Calculated properties

Q: What does r2SCAN meta-GGA give for Y2ZnGa2 (C2/m)?
A: The energy above hull is 23 meV/atom, the cohesive energy is 3.77 eV/atom, the states at Fermi level is 0.39 per eV per atom, the unenhanced Sommerfeld coefficient is 4.60 mJ/(mol K²) and the density is 5.95 g/cm³.

Q: What does r2SCAN meta-GGA give for monoclinic Ir2Al9 (#14)?
A: The energy above hull is 0.0 meV/atom, the cohesive energy is 4.78 eV/atom, the states at Fermi level is 0.20 per eV per atom, the unenhanced Sommerfeld coefficient is 5.3 mJ/(mol K²), the density is 5.87 g/cm³ and the formation energy with spin-orbit coupling is -0.542 eV/atom.

Q: What does r2SCAN+rVV10 give for MnTaS4 (Pmn21)?
A: The energy above hull is 32 meV/atom, the cohesive energy is 5.00 eV/atom, the states at Fermi level is 0.31 per eV per atom, the unenhanced Sommerfeld coefficient is 4.38 mJ/(mol K²), the density is 5.26 g/cm³ and the formation energy with spin-orbit coupling is -0.977 eV/atom.

Q: What does r2SCAN meta-GGA give for La3Rh4Al2 (C2/m)?
A: The energy above hull is 60 meV/atom, the cohesive energy is 5.38 eV/atom, the states at Fermi level is 0.53 per eV per atom, the unenhanced Sommerfeld coefficient is 11.34 mJ/(mol K²) and the density is 7.66 g/cm³.

Measurements on TiAl (L1_0, P4/mmm) find a cohesive energy of 4.51 eV per atom. Measurements on TiAl (P4/mmm) find a density of 3.8 g/cm³ (stoichiometric binary).
Task: estimate the r2SCAN meta-GGA result for tetragonal TiAl (titanium aluminide) (#141).
Answer: energy above hull 43 meV/atom, cohesive energy 4.54 eV/atom, states at Fermi level 0.42 per eV per atom, unenhanced Sommerfeld coefficient 1.96 mJ/(mol K²) and density 3.83 g/cm³

Task: estimate the r2SCAN meta-GGA result for orthorhombic Y2Pd2Ga (#71).
Answer: energy above hull 37 meV/atom, cohesive energy 4.75 eV/atom, states at Fermi level 0.53 per eV per atom, unenhanced Sommerfeld coefficient 6.25 mJ/(mol K²) and density 7.40 g/cm³

Task: estimate the r2SCAN meta-GGA result for orthorhombic Ni2RhCu5 (#55).
Answer: energy above hull 54 meV/atom, cohesive energy 4.22 eV/atom, states at Fermi level 0.67 per eV per atom, unenhanced Sommerfeld coefficient 12.72 mJ/(mol K²) and density 9.71 g/cm³

Task: estimate the r2SCAN meta-GGA result for monoclinic Sc6SnGe2Te3 (#12).
Answer: energy above hull 33 meV/atom, cohesive energy 4.62 eV/atom, states at Fermi level 0.16 per eV per atom, unenhanced Sommerfeld coefficient 4.7 mJ/(mol K²), density 5.24 g/cm³ and formation energy with spin-orbit coupling -1.117 eV/atom

Q: What does r2SCAN meta-GGA give for trigonal CoPd3Al6 (#156)?
A: The energy above hull is 39 meV/atom, the cohesive energy is 4.54 eV/atom, the states at Fermi level is 0.31 per eV per atom, the unenhanced Sommerfeld coefficient is 7.3 mJ/(mol K²) and the density is 5.88 g/cm³.

Q: What does r2SCAN meta-GGA give for cubic CaRhP (#198)?
A: The energy above hull is 0.0 meV/atom, the cohesive energy is 4.79 eV/atom, the states at Fermi level is 0.21 per eV per atom, the unenhanced Sommerfeld coefficient is 1.50 mJ/(mol K²) and the density is 4.93 g/cm³.

Q: What does r2SCAN meta-GGA give for tetragonal PdAgAuSn2 (#129)?
A: The energy above hull is 115 meV/atom, the cohesive energy is 3.53 eV/atom, the states at Fermi level is 0.34 per eV per atom, the unenhanced Sommerfeld coefficient is 4.00 mJ/(mol K²), the density is 10.67 g/cm³ and the formation energy with spin-orbit coupling is -0.147 eV/atom.

Q: What does r2SCAN meta-GGA give for monoclinic Mg3Zn2As4 (#12)?
A: The energy above hull is 113 meV/atom, the cohesive energy is 2.61 eV/atom, the states at Fermi level is 0.16 per eV per atom, the unenhanced Sommerfeld coefficient is 3.33 mJ/(mol K²) and the density is 4.66 g/cm³.

Q: What does r2SCAN meta-GGA give for Ni2IrPt (R-3m)?
A: The energy above hull is 40 meV/atom, the cohesive energy is 5.57 eV/atom, the states at Fermi level is 0.77 per eV per atom, the unenhanced Sommerfeld coefficient is 7.28 mJ/(mol K²), the density is 16.12 g/cm³ and the formation energy with spin-orbit coupling is -0.042 eV/atom.

Task: estimate the r2SCAN meta-GGA result for Y3PdPt2Sn3 (P-62m).
Answer: energy above hull 0.0 meV/atom, cohesive energy 5.30 eV/atom, states at Fermi level 0.31 per eV per atom, unenhanced Sommerfeld coefficient 6.57 mJ/(mol K²), density 9.54 g/cm³ and formation energy with spin-orbit coupling -1.108 eV/atom

Task: estimate the r2SCAN meta-GGA result for tetragonal La2Au4Zn3Ga (#115).
Answer: energy above hull 11 meV/atom, cohesive energy 3.53 eV/atom, states at Fermi level 0.62 per eV per atom, unenhanced Sommerfeld coefficient 14.6 mJ/(mol K²), density 10.67 g/cm³ and formation energy with spin-orbit coupling -0.671 eV/atom

Q: What does r2SCAN meta-GGA give for orthorhombic MnIr3 (#59)?
A: The energy above hull is 58 meV/atom, the cohesive energy is 6.34 eV/atom, the states at Fermi level is 1.02 per eV per atom, the unenhanced Sommerfeld coefficient is 9.68 mJ/(mol K²), the density is 18.84 g/cm³ and the formation energy with spin-orbit coupling is -0.200 eV/atom.

Q: What does r2SCAN meta-GGA give for tetragonal Nb2CrIr9 (#123)?
A: The energy above hull is 28 meV/atom, the cohesive energy is 7.22 eV/atom, the states at Fermi level is 0.53 per eV per atom, the unenhanced Sommerfeld coefficient is 14.9 mJ/(mol K²), the density is 18.77 g/cm³ and the formation energy with spin-orbit coupling is -0.509 eV/atom.

Task: estimate the r2SCAN+U result for tetragonal Sr5BiNi2O10 (#139).
Answer: energy above hull 66 meV/atom, states at Fermi level 0.15 per eV per atom, unenhanced Sommerfeld coefficient 6.3 mJ/(mol K²), density 6.16 g/cm³ and formation energy with spin-orbit coupling -2.190 eV/atom

Task: estimate the r2SCAN meta-GGA result for Fe3RhAs4 (Pm).
Answer: energy above hull 87 meV/atom, cohesive energy 4.05 eV/atom, states at Fermi level 0.37 per eV per atom, unenhanced Sommerfeld coefficient 6.96 mJ/(mol K²) and density 8.06 g/cm³

Q: What does r2SCAN meta-GGA give for Ti4VGe3 (I4/mcm)?
A: The energy above hull is 20 meV/atom, the cohesive energy is 5.08 eV/atom, the states at Fermi level is 0.54 per eV per atom, the unenhanced Sommerfeld coefficient is 10.24 mJ/(mol K²) and the density is 6.20 g/cm³.

Q: What does r2SCAN meta-GGA give for orthorhombic Mg4PdGa2 (#65)?
A: The energy above hull is 39 meV/atom, the cohesive energy is 2.69 eV/atom, the states at Fermi level is 0.26 per eV per atom, the unenhanced Sommerfeld coefficient is 4.27 mJ/(mol K²) and the density is 4.33 g/cm³.

Task: estimate the r2SCAN meta-GGA result for BaCa2RhIn (P4/mmm).
Answer: energy above hull 53 meV/atom, cohesive energy 3.21 eV/atom, states at Fermi level 0.48 per eV per atom, unenhanced Sommerfeld coefficient 5.60 mJ/(mol K²) and density 4.50 g/cm³

Task: estimate the r2SCAN meta-GGA result for LaYCo4 (Pmmm).
Answer: energy above hull 71 meV/atom, cohesive energy 4.53 eV/atom, states at Fermi level 0.28 per eV per atom, unenhanced Sommerfeld coefficient 3.90 mJ/(mol K²) and density 6.87 g/cm³

Q: What does r2SCAN meta-GGA give for orthorhombic Rh6Zn5Sb (#71)?
A: The energy above hull is 0.0 meV/atom, the cohesive energy is 4.05 eV/atom, the states at Fermi level is 0.30 per eV per atom, the unenhanced Sommerfeld coefficient is 8.5 mJ/(mol K²), the density is 10.66 g/cm³ and the formation energy with spin-orbit coupling is -0.502 eV/atom.

Q: What does r2SCAN meta-GGA give for tetragonal Cr5GeB2 (#140)?
A: The energy above hull is 39 meV/atom, the cohesive energy is 4.39 eV/atom, the states at Fermi level is 0.28 per eV per atom, the unenhanced Sommerfeld coefficient is 5.20 mJ/(mol K²) and the density is 6.72 g/cm³.

Q: What does r2SCAN meta-GGA give for triclinic Cr2Ni5Ir2 (#2)?
A: The energy above hull is 93 meV/atom, the cohesive energy is 4.96 eV/atom, the states at Fermi level is 0.99 per eV per atom, the unenhanced Sommerfeld coefficient is 20.88 mJ/(mol K²), the density is 12.14 g/cm³ and the formation energy with spin-orbit coupling is -0.025 eV/atom.

Q: What does r2SCAN meta-GGA give for hexagonal GdPd2Al3 (#191)?
A: The energy above hull is 0.0 meV/atom, the cohesive energy is 4.71 eV/atom, the states at Fermi level is 0.39 per eV per atom, the unenhanced Sommerfeld coefficient is 5.52 mJ/(mol K²) and the density is 7.08 g/cm³.

Q: What does r2SCAN meta-GGA give for tetragonal ErCr2Si2 (#139)?
A: The energy above hull is 0.0 meV/atom, the states at Fermi level is 0.42 per eV per atom, the unenhanced Sommerfeld coefficient is 5.00 mJ/(mol K²), the density is 6.55 g/cm³ and the net moment without 4f moments is 0.00 μB per formula unit.

Q: What does r2SCAN meta-GGA give for orthorhombic Nb3Ni2Pt3 (#71)?
A: The energy above hull is 80 meV/atom, the cohesive energy is 6.22 eV/atom, the states at Fermi level is 0.86 per eV per atom, the unenhanced Sommerfeld coefficient is 16.24 mJ/(mol K²), the density is 13.75 g/cm³ and the formation energy with spin-orbit coupling is -0.506 eV/atom.

Q: What does r2SCAN meta-GGA give for Y3Au4Al4 (Immm)?
A: The energy above hull is 87 meV/atom, the cohesive energy is 4.43 eV/atom, the states at Fermi level is 0.48 per eV per atom, the unenhanced Sommerfeld coefficient is 12.3 mJ/(mol K²), the density is 8.55 g/cm³ and the formation energy with spin-orbit coupling is -0.780 eV/atom.

Q: What does r2SCAN meta-GGA give for monoclinic KCuMnSe3 (#11)?
A: The energy above hull is 17 meV/atom, the cohesive energy is 3.38 eV/atom, the states at Fermi level is 0.39 per eV per atom, the unenhanced Sommerfeld coefficient is 5.46 mJ/(mol K²) and the density is 4.68 g/cm³.

Q: What does r2SCAN meta-GGA give for orthorhombic FeRh5Ga6 (#71)?
A: The energy above hull is 43 meV/atom, the cohesive energy is 4.67 eV/atom, the states at Fermi level is 0.21 per eV per atom, the unenhanced Sommerfeld coefficient is 6.1 mJ/(mol K²) and the density is 10.28 g/cm³.